| formula | symmetry | theory | ε_∞ (r2SCAN) |
|---|---|---|---|
| orthorhombic Ba2ZnP2 (barium zinc phosphide) | No. 72 | r2SCAN | 8.45 |
| tetragonal Ba2SiP4 | No. 122 | r2SCAN | 8.93 |